formula	space group	functional	result
Cr2Ba2TlF11	I4/mmm	r2SCAN with spin–orbit coupling	m_orb(Cr) for M ∥ c -0.025 μ_B; chromium orbital moment m_orb for S ∥ a -0.026 μ_B
Pd2Ni	C2/m	r2SCAN with spin–orbit coupling	Ni orbital moment for magnetization along the b axis 0.061 μ_B